First-principles data

With r2SCAN+U, we obtain for KCe(SO4)2 [#2] a volume of 13.4 Å³ per atom.

Calculations on 1T-TiS2 with r2SCAN-L yield a formation energy of -1.47 eV per atom. Experiment gives TiS2 (P-3m1) a formation enthalpy of -407.1 kJ/mol (A (low-temperature solid), 298 K).